Formula	Symmetry	Case	Method	Median free path (heat carriers) [nm]	Median speed (heat carriers) [km/s]	Median lifetime (heat carriers) [ps]
alpha-VTeO4	P21/c	at 300 K	r2SCAN+U+rVV10	32	2.4	12